Simulation summary

Crystal  Space group  System  Functional  Remark  Result
TiCu₅  F4̄3m  -  GGA-PBEsol  -  N(E) within ~0.4 eV of E_F 0.591 states/eV per atom
Sc₆InS₄  P2₁/m  neutral vacant scandium site (6-fold site), supercell of 44 atoms  HSE  -  N(E) within ~0.4 eV of E_F 0.402 states/eV per atom
Ca₂MgTl₄Al₂  P1̄  P1̄-ordered, unlike-pair fraction 67%  GGA-PBEsol  -  N(E) within ~0.4 eV of E_F 0.406 states/eV per atom; ΔE relative to the C2/m configuration 13.75 meV per atom
SrMg₅Y₄  P4/mmm  substitutional lanthanum impurity at the yttrium site (next to 8 Mg and 6 Y), substitution level 1/16  HSE12s  -  N(E) within ~0.4 eV of E_F 0.842 states/eV per atom
Co2Pt5Ni3  C2/m  -  GGA-PBEsol  -  N(E) within ~0.4 eV of E_F 1.321 states/eV per atom; spin polarisation in the vicinity of the Fermi level -44.13 %; largest atomic spin magnetic moment 1.906 Bohr magnetons
Ca₃YAu₄  Im3̄m  substitutional magnesium impurity at the calcium site, substitution level 1/12  AM05  -  N(E) within ~0.4 eV of E_F 0.626 states/eV per atom
Nb₄NiP  P4/mcc  neutral oxygen interstitial, supercell of 24 atoms  r2SCAN+rVV10  -  N(E) within ~0.4 eV of E_F 0.713 states/eV per atom
Pt₃Cu₂In  C2/m  substitutional palladium impurity at the platinum site (next to 6 Cu, 2 In and 4 Pt), substitution level 1/18  WC  -  N(E) within ~0.4 eV of E_F 0.397 states/eV per atom
BaCu  P6₃/mmc  -  GGA-PBEsol  -  N(E) within ~0.4 eV of E_F 0.764 states/eV per atom
Pt₂SSeTe₂  P3̄m1  substitutional bromine impurity at the sulfur site, substitution level 1/6  rev-vdW-DF2  -  N(E) within ~0.4 eV of E_F 0.436 states/eV per atom
Sr3Ca4  I4/mmm  -  HSE  -  N(E) within ~0.4 eV of E_F 1.089 states/eV per atom
Hf₂Zr₂GeSi  C2  -  r²SCAN  -  N(E) within ~0.4 eV of E_F 0.468 states/eV per atom; maximum phonon frequency at Γ (simulation cell) 330.0 cm^-1; enthalpy of mixing ΔH_mix from the I422 end members Hf₄GeSi and Zr₄GeSi 3.761 meV per atom
hexagonal Cu₃P  -  substitutional tin impurity at the phosphorus site, substitution level 1/6  optB88-vdW  -  N(E) within ~0.4 eV of E_F 0.185 states/eV per atom
rock-salt InAs  Fm-3m  -  r²SCAN  -  N(E) within ~0.4 eV of E_F 0.530 states/eV per atom
ScIn₂Se₄  Imma  -  r²SCAN  -  N(E) within ~0.4 eV of E_F 0.403 states/eV per atom
TaNb₂Mo₈  C2/m  -  GGA-PBEsol  -  N(E) within ~0.4 eV of E_F 0.524 states/eV per atom
Y₂Pd₄ZnSi₃  P4̄m2  neutral vacant palladium site (site 1 of 3), supercell of 30 atoms  r²SCAN  -  N(E) within ~0.4 eV of E_F 0.476 states/eV per atom
BaCoC₂O₆  R3̄m  nonmagnetic calculation  GGA-PBEsol  -  N(E) within ~0.4 eV of E_F 0.401 states/eV per atom; energy difference ΔE relative to the calculation started from ferromagnetic (FM) order 680.1 meV per Co atom
ZrTaNb₄N₆  P3m1  substitutional antimony impurity at the niobium site (site 4 of 4), substitution level 1/16  r2SCAN-L  -  N(E) within ~0.4 eV of E_F 0.291 states/eV per atom
Zr₅Sb₄  P6₃/mcm  -  WC  -  N(E) within ~0.4 eV of E_F 0.609 states/eV per atom
HfTiVInC  Pmmm  -  HSE  -  N(E) within ~0.4 eV of E_F 0.396 states/eV per atom
Sr₆ZnBi₂  P31m  neutral vacant strontium site (4-fold site), supercell of 27 atoms  MVS  doubtful: the average over energy may be far from the value at the Fermi level itself, and can even change the other way  N(E) within ~0.4 eV of E_F 0.273 states/eV per atom
Ta₇In  Cmmm  substitutional mercury impurity at the indium site, Hg doping level: 16.7%  HSE  -  N(E) within ~0.4 eV of E_F 0.645 states/eV per atom
Ta5Al3  Fmmm  Sc substituting for Ta (14-fold site), 1 in 20  HSE  -  N(E) within ~0.4 eV of E_F 0.383 states/eV per atom
SnGeSi₄  P3̄m1  -  r²SCAN  -  N(E) within ~0.4 eV of E_F 0.095 states/eV per atom
MoSi2-type Ti2Pd  I4/mmm  W substituting for Pd, 1 in 9  HISS  -  N(E) within ~0.4 eV of E_F 0.497 states/eV per atom
Ba2SrPd9  C2/m  neutral Ba interstitial, 36-atom cell  r²SCAN  -  N(E) within ~0.4 eV of E_F 0.542 states/eV per atom
Sn₂GeSi  Pm  substitutional bismuth impurity at the tin site (site 4 of 6), substitution level 1/12  r²SCAN  -  N(E) within ~0.4 eV of E_F 0.149 states/eV per atom
YTaN₂  R3̄m  substitutional lanthanum impurity at the yttrium site, substitution level 1/7  GGA-PBEsol  -  N(E) within ~0.4 eV of E_F 0.334 states/eV per atom
orthorhombic PtSi  Pnma  -  HSE12s  -  N(E) within ~0.4 eV of E_F 0.206 states/eV per atom
Ti₃Pt₄Si₄  C2/m  neutral vacant platinum site, supercell of 33 atoms  r²SCAN  -  N(E) within ~0.4 eV of E_F 0.503 states/eV per atom
Sr₂Ni₄Mg₃Zn₃  P2/m  -  HISS  -  N(E) within ~0.4 eV of E_F 0.373 states/eV per atom